When KMoBr6 in C2/c is calculated with r²SCAN+U+rVV10, the degree of transport spin polarisation is 100 %.

When In3Ti9C2 in P-3m1, trigonal is calculated with DFT (r2SCAN), the average Bader volume per Ti atom is 12.6 Å3, the average Bader volume per In atom is 27.9 Å3 and the average Bader volume per C atom is 14.2 Å3.

When Bi2La2O7 in Fd-3m, cubic is calculated with DFT (r2SCAN) (remark: has imaginary modes), the phonon ω_min (imaginary modes negative) is -402 cm-1.

When Nb3CP in Cmcm, orthorhombic is calculated with DFT (r2SCAN), the density is 7.58 g/cm3, the formation energy with respect to competing phases is 13 meV/atom, the cohesive energy per atom is 6.89 eV/atom and the DOS(EF) is 0.54 per eV per atom.

When the (312) surface of TaNb6Al in Pm-3 is calculated with DFT (r2SCAN), the work function is 3.9 eV.

We ran r²SCAN+rVV10 shifted to the HSE06 gap on C8H14CaN4O8S2 in P-1, triclinic and found that its photon energy at which the direct absorption coefficient reaches 1 μm⁻¹ is 4.17 eV, its computed blueshift of the absorption onset from the bandgap is 0.05 eV, its photon energy at which the direct absorption coefficient reaches 10 μm⁻¹ is 4.19 eV, its absorption coefficient at 589 nm from direct transitions is 0.00 per μm and its η_max of an ideal 0.5 μm thick solar cell (direct transitions only) is 0.0 %.

We ran DFT (r2SCAN) on PtRhMg4La2 in Amm2, orthorhombic and found that its elastic modulus c44 is 16.9 GPa, its elastic modulus c55 is 33.1 GPa and its elastic modulus c66 is 50.1 GPa.

When ZrGe2 (zirconium digermanide) in P6_222, hexagonal is calculated with r²SCAN+SOC, the near-Fermi-level density of states (DOS, window half-width ≈ 0.2 eV) is 0.389 states/eV per atom.